Calculated properties

At the DFT-r2SCAN level, Tl2Pd2US4 (space group C2/m) shows a mean Bader charge (Tl) of 0.59 e, a mean Bader charge (Pd) of 0.10 e, a mean Bader charge (U) of 2.09 e and a mean Bader charge (S) of -0.87 e.
At the r2SCAN+U level, CoMg30NiO32 (space group P4/mmm) shows an energy above hull of 1 meV/atom and a density of 3.79 g/cm³.